According to DFT (r2SCAN), ScHf5P6 (C2/m, monoclinic) has a V/N of 18 A^3/atom.